Simulation summary

La2As4O9 (P-1) by r²SCAN → G-modulus 21.9 GPa, tensile modulus 53.3 GPa, transverse contraction ratio 0.22, ρ_calc 4.83 g/cm³, incompressibility K 23.5 GPa, universal anisotropy index (5G_V/GR + KV/KR − 6) 2.8
Cr5Te4Se4 (C2/m) by r²SCAN → G-modulus 25.8 GPa, tensile modulus 66.1 GPa, transverse contraction ratio 0.28, ρ_calc 5.93 g/cm³, incompressibility K 49.0 GPa, universal anisotropy index (5G_V/GR + KV/KR − 6) 0.42
CoAs2O6 (P-31m) by r2SCAN+U → G-modulus 86.3 GPa, tensile modulus 221 GPa, transverse contraction ratio 0.28, ρ_calc 5.66 g/cm³, incompressibility K 157 GPa, universal anisotropy index (5G_V/GR + KV/KR − 6) 0.74
Y3NbN4 (Cmmm) by r²SCAN → G-modulus 147 GPa, tensile modulus 355 GPa
ScMoMn4 (F-43m) by r²SCAN → G-modulus 65.8 GPa, tensile modulus 158 GPa, transverse contraction ratio 0.20, ρ_calc 6.63 g/cm³, incompressibility K 88.5 GPa, universal anisotropy index (5G_V/GR + KV/KR − 6) 0.02
C11H11NO3 (P-1) by r2SCAN+rVV10 → G-modulus 6.2 GPa, tensile modulus 16.2 GPa, transverse contraction ratio 0.30, ρ_calc 1.45 g/cm³, incompressibility K 12.5 GPa, universal anisotropy index (5G_V/GR + KV/KR − 6) 3.2
DyNi2B2 (C2/c) by r²SCAN → G-modulus 74 GPa, tensile modulus 194 GPa
K2AuAs (Cmcm) by r²SCAN → G-modulus 11 GPa, tensile modulus 29 GPa
AuPSe4 (P-1) by r2SCAN+rVV10 → G-modulus 8.2 GPa, tensile modulus 20.9 GPa, transverse contraction ratio 0.28, ρ_calc 5.27 g/cm³, incompressibility K 11.5 GPa, universal anisotropy index (5G_V/GR + KV/KR − 6) 8.0
ordered Mg0.75Zn0.25Se (I-42m) by r²SCAN → G-modulus 20 GPa, tensile modulus 53 GPa
ScHfNiIr (F-43m) by r²SCAN → G-modulus 52.8 GPa, tensile modulus 143 GPa, transverse contraction ratio 0.35, ρ_calc 12 g/cm³, incompressibility K 164 GPa, universal anisotropy index (5G_V/GR + KV/KR − 6) 0.66
Co4PdPt5 (P4/mmm) by r²SCAN → G-modulus 92.4 GPa, tensile modulus 245 GPa, transverse contraction ratio 0.32, ρ_calc 16 g/cm³, incompressibility K 229 GPa, universal anisotropy index (5G_V/GR + KV/KR − 6) 1.5